DFT results

crystal & symmetry & method & remark & result \\
\hline
Y4CoRh3 & P4/mmm & r²SCAN & - & magnetic moment per formula unit 0.55 μB \\
Hf3MnCo2 & P-3m1 & r²SCAN & another spin order may be lower & net magnetisation 1.40 μB per formula unit \\